compound & space group & measured & theory & result \\
\hline
HfSiS & P4/nmm & - & PBEsol & C$_{44}$ 98.82 GPa; ν$_{H}$ 0.220; polycrystalline longitudinal sound velocity 5.910 km/s; transverse acoustic velocity v$_{T}$ in polycrystalline form 3.541 km/s; θ$_{D}$^el 461.4 K \\
HfPdSi & F$\bar{4}$3m & - & LDA & C$_{44}$ 86.31 GPa; ν$_{H}$ 0.324; polycrystalline longitudinal sound velocity 5.134 km/s; transverse acoustic velocity v$_{T}$ in polycrystalline form 2.619 km/s; θ$_{D}$^el 335.5 K \\
YVO$_{3}$ & Pm$\bar{3}$m & - & PBEsol & C$_{44}$ 46.70 GPa \\
ordered GaAs$_{0.75}$Sb$_{0.25}$ & I$\bar{4}$2m & - & PET-OMAD-S (machine-learned potential) & C$_{44}$ 48.40 GPa; ν$_{H}$ 0.244; empirically predicted hardness H$_{V}$ 5.562 GPa; polycrystalline longitudinal sound velocity 4.489 km/s; transverse acoustic velocity v$_{T}$ in polycrystalline form 2.613 km/s; θ$_{D}$^el 298.9 K \\
simple cubic Ge & - & Ge (Fd-3m): longitudinal speed of sound = 5.5 km/s (single crystal), Debye temperature = 362 K (value at 0 K); Ge (cubic, Fd-3m): transverse speed of sound = 3.207 km/s (0 K); Ge (diamond, Fd-3m): Poisson's ratio = 0.27 (300 K) & LDA & C$_{44}$ 12.72 GPa; ν$_{H}$ 0.352; polycrystalline longitudinal sound velocity 4.340 km/s; transverse acoustic velocity v$_{T}$ in polycrystalline form 2.072 km/s; θ$_{D}$^el 261.1 K \\
half-Heusler TiRhSb & - & - & PBEsol & C$_{44}$ 65.34 GPa; ν$_{H}$ 0.329; polycrystalline longitudinal sound velocity 5.425 km/s; transverse acoustic velocity v$_{T}$ in polycrystalline form 2.738 km/s; θ$_{D}$^el 344.9 K \\
NbRuN & P4/nmm & - & PET-OMat-S (machine-learned potential) & C$_{44}$ 131.7 GPa; ν$_{H}$ 0.269; polycrystalline longitudinal sound velocity 7.094 km/s; transverse acoustic velocity v$_{T}$ in polycrystalline form 3.986 km/s; θ$_{D}$^el 572.5 K \\
ordered Sn$_{0.5}$Ge$_{0.25}$Si$_{0.25}$ & P$\bar{4}$m2 & - & SevenNet-l3i5 (machine-learned potential) & C$_{44}$ 25.81 GPa; ν$_{H}$ 0.319; empirically predicted hardness H$_{V}$ 3.452 GPa; polycrystalline longitudinal sound velocity 4.141 km/s; transverse acoustic velocity v$_{T}$ in polycrystalline form 2.136 km/s; θ$_{D}$^el 234.4 K \\